We ran HSE06 on C2H8ClN5O (P-1) and found that its theoretical Eg^dir is 5.85 eV and its theoretical band-gap energy (incl. SOC) is 5.76 eV.
We ran HSE06 on CuAsSe2 (#62) and found that its theoretical Eg^dir is 0.94 eV and its theoretical band-gap energy (incl. SOC) is 0.92 eV.